DFT results

With r2SCAN+rVV10, we obtain for Al (111)/YOF (0001) (rhombohedral oxyfluoride type) an interfacial distance of 2.25 Å.

Calculations on Al(111) on La2O3(0001) (A-type sesquioxide structure) with r2SCAN+rVV10 yield an interfacial distance of 2.07 Å.

Calculations on Tl (0001)/Li₂O (111) (antifluorite type) with r2SCAN+rVV10 yield an interfacial distance of 2.82 Å.

Calculations on Sb (0001)/HfO₂ (001) (tetragonal zirconia structure) with r2SCAN+rVV10 yield an interfacial distance of 2.67 Å.

With r2SCAN+rVV10, we obtain for Pt (111)/TaN-terminated TaN (10−11) (tungsten carbide structure) an interfacial distance of 2.17 Å.

With r2SCAN+rVV10, we obtain for Pt (111)/Sr-terminated SrHfO₃ (010) (orthorhombic perovskite type) an interfacial distance of 2.47 Å.

With r2SCAN+rVV10, we obtain for Ni(111) on Hf-ended SrHfO3(101) (orthorhombic perovskite structure) an interfacial distance of 2.15 Å.

With r2SCAN+rVV10, we obtain for AgMg (110)/YF₃ (111) (β-YF3 type) an interfacial distance of 1.74 Å.

With r2SCAN+rVV10, we obtain for Pd (111)/ScPO₄ (100) (zircon type) an interfacial distance of 2.00 Å.

With r2SCAN+rVV10, we obtain for Na (110)/ZrSi₂ (001) (C49 type) an interfacial distance of 2.39 Å.

Calculations on Mo(110) on Zr-ended CaZrO3(010) (orthorhombic perovskite structure) with r2SCAN+rVV10 yield an interfacial distance of 1.59 Å.

Calculations on Nb (110)/LaAlO₃ (10−14) (rhombohedral perovskite type) with r2SCAN+rVV10 yield an interfacial distance of 1.50 Å.

With r2SCAN+rVV10, we obtain for Pt (111)/ZrO₂ (111) (baddeleyite structure) an interfacial distance of 1.86 Å.

With r2SCAN+rVV10, we obtain for Zr (0001)/NiSi (011) (MnP type) an interfacial distance of 1.42 Å.

Calculations on Rh (001)/In₂O₃ (110) (bixbyite structure) with r2SCAN+rVV10 yield an interfacial distance of 1.57 Å.

Calculations on CuZn (110)/AlN (10−10) (wurtzite type) with r2SCAN+rVV10 yield an interfacial distance of 2.19 Å.

With r2SCAN+rVV10, we obtain for Pd (111)/TiO₂ (110) (rutile structure) an interfacial distance of 1.82 Å.

With r2SCAN+rVV10, we obtain for Cu₃Au (111)/Ta₂O₅ (111) (B-type pentoxide type) an interfacial distance of 1.89 Å.

With r2SCAN+rVV10, we obtain for Zr(0001) on CaF2(110) (fluorite structure) an interfacial distance of 2.44 Å.

With r2SCAN+rVV10, we obtain for Ta (110)/SiC (110) (zinc blende structure) an interfacial distance of 1.89 Å.

With r2SCAN+rVV10, we obtain for Ni (111)/NaF (001) (rock salt type) an interfacial distance of 2.35 Å.

With r2SCAN+rVV10, we obtain for Ni (001)/SnO₂ (110) (rutile type) an interfacial distance of 1.50 Å.

Calculations on Pb (001)/InTaO₄ (010) (wolframite type) with r2SCAN+rVV10 yield an interfacial distance of 2.40 Å.